Simulation summary

When hexagonal Al6Ga2Ru (P-62m, No. 189) is calculated with r2SCAN+rVV10, the conventional cell volume is 141.3 Å³ and the number of atoms in the cell is 9. We ran r2SCAN+U+rVV10 on tetragonal ZrMnPbO5 (P4_2/nmc, No. 137) and found that its conventional cell volume is 766.1 Å³ and its number of formula units Z is 8. We ran PET-OMAD-S (machine-learned potential) on Ga2NAs (P3m1) and found that its conventional cell volume (Z = 1) is 66.65 Å³. We ran r2SCAN on tetragonal Ni6SiGe (I4/mmm, No. 139) and found that its conventional cell volume is 171.6 Å³, its number of atoms in the cell is 16 and its volume per atom is 10.72 Å³. We ran r2SCAN on monoclinic Mn2Mg3Na5Se10 (C2/m, No. 12) and found that its conventional cell volume is 874.4 Å³ and its number of atoms in the cell is 40. We ran r2SCAN on tetragonal GaRu5Zr2B2 (P4/mbm, No. 127) and found that its conventional cell volume (20 atoms) is 266.6 Å³ and its volume per atom is 13.33 Å³. We ran PBE on rhombohedral Pd3Sn2Ge (R-3m, No. 166) and found that its conventional cell volume (hexagonal axes, 18 atoms) is 335.6 Å³. When monoclinic InNi3Au (C2/m, No. 12) is calculated with LDA, the conventional cell volume (Z = 4) is 265.8 Å³. We ran r2SCAN on orthorhombic uranium digermanide (Cmmm, No. 65) and found that its conventional cell volume is 254.8 Å³ and its number of atoms in the cell is 12. When monoclinic CoTi2Sb (P2_1/m, No. 11) is calculated with PET-OMat-S (machine-learned potential), the conventional cell volume is 137.2 Å³, the number of formula units Z is 2 and the volume per atom is 17.15 Å³. When cubic Lu3MgO (Pm-3m, No. 221) is calculated with LDA, the conventional cell volume (5 atoms) is 96.61 Å³. When tetragonal KC2S2 (I4/mmm, No. 139) is calculated with PET-MAD-S 1.6 (machine-learned potential), the conventional cell volume (20 atoms) is 478.1 Å³ and the volume per atom is 23.90 Å³. We ran r2SCAN on orthorhombic OsTeSe (Pmn2_1, No. 31) and found that its conventional cell volume is 125.4 Å³, its number of formula units Z is 2 and its volume per atom is 20.90 Å³. When ScPt2Ag (P4/mmm) is calculated with PBEsol, the conventional cell volume (4 atoms) is 63.74 Å³. When rhombohedral zinc gallium sulfide (R-3m, No. 166) is calculated with PBE+D3(BJ), the conventional cell volume (hexagonal axes) is 422.8 Å³ and the number of formula units Z is 3. We ran r2SCAN on orthorhombic Cd3HgSTe3 (Amm2, No. 38) and found that its conventional cell volume is 524.2 Å³ and its number of formula units Z is 2. We ran PBEsol on K2In2IBr5 (P1) and found that its conventional cell volume (10 atoms) is 363.8 Å³ and its volume per atom is 36.38 Å³. We ran PBE on B1 vanadium(IV) carbide and found that its conventional cell volume (Z = 4) is 71.87 Å³ and its volume per atom is 8.983 Å³. When monoclinic Al2AgO3I (Cm, No. 8) is calculated with PBEsol, the conventional cell volume (14 atoms) is 218.9 Å³ and the volume per atom is 15.64 Å³. We ran r2SCAN on triclinic CrY6Si2S14 (P1, No. 1) and found that its conventional cell volume (Z = 1) is 477.0 Å³ and its volume per atom is 20.74 Å³. We ran r2SCAN+rVV10 on Cs4AuI3 (P4/mmm) and found that its conventional cell volume (Z = 1) is 358.2 Å³. When monoclinic Tm26S33 (Cm, No. 8) is calculated with r2SCAN, the conventional cell volume is 2636 Å³ and the number of atoms in the cell is 118. We ran r2SCAN on Tl3Cu3V2S8 (C2) and found that its conventional cell volume (Z = 2) is 751.0 Å³ and its volume per atom is 23.47 Å³. We ran r2SCAN+D4 on monoclinic B3NPAs (Cm, No. 8) and found that its conventional cell volume (12 atoms) is 130.0 Å³.